Within MS2, Y2RuLi (Fm-3m, #225) is found to have a cell volume (Z = 4) of 332.7 Å³. Al3GaAs2P2 (Pm, #6) was studied in DFT (r2SCAN), where its cell volume equals 172.7 Å³ and its number of formula units Z equals 1. Within MS2, GaInMn2 (P4/mmm, #123) is found to have a cell volume of 58.54 Å³ and a number of atoms in the cell of 4. Ta3Ge2C2 (P6_3/mmc, #194) was studied in DFT (r2SCAN), where its cell volume (14 atoms) equals 197.5 Å³. Within PET-OMAD-S+D3(BJ) (machine-learned potential), epsilon-indium(II) selenide is found to have a cell volume (8 atoms) of 218.6 Å³. Within AM05, AlPd2Nb (P4/mmm, #123) is found to have a cell volume of 59.12 Å³ and a number of formula units Z of 1. TiCoNiAl (P4222) was studied in hybrid DFT (HSE06), where its cell volume (16 atoms) equals 196.2 Å³. Within rev-vdW-DF2, ZrTe2Se (P2_1/m, #11) is found to have a cell volume of 220.3 Å³ and a number of formula units Z of 2. aluminium monoxycarbide (R-3m, #166) was studied in DFT (LDA), where its cell volume (hexagonal axes) equals 233.8 Å³ and its number of atoms in the cell equals 24. Within DFT (r2SCAN), Be3Ni4Ge (P4/mmm, #123) is found to have a cell volume (8 atoms) of 76.96 Å³. Within optB86b-vdW, InC2N3 (Pm, #6) is found to have a cell volume (Z = 1) of 99.54 Å³ and a volume per atom of 16.59 Å³. Within PET-OMat-S (machine-learned potential), PtNbSi (Pnma, #62) is found to have a cell volume of 184.8 Å³ and a number of formula units Z of 4. Within DFT (PBEsol), Au3Pt2Fe (Cm, #8) is found to have a cell volume of 186.6 Å³ and a number of formula units Z of 2. RhIr2S8 (P-1, #2) was studied in vdW-DF2, where its cell volume (Z = 1) equals 208.4 Å³. TaRb3O4 (P2_13, #198) was studied in r2SCAN+rVV10, where its cell volume (Z = 4) equals 679.7 Å³. BaSn(BO3)2 (R-3) was studied in DFT (r2SCAN), where its cell volume (hexagonal axes, 30 atoms) equals 387.6 Å³.